Simulation summary

| Formula | Symmetry | Case | Theory | Surface energy [J/m^2] |
|---|---|---|---|---|
| tetragonal CoLa4(503) surface | I4_1/amd | spin-restricted | r2SCAN+rVV10 | 0.94 |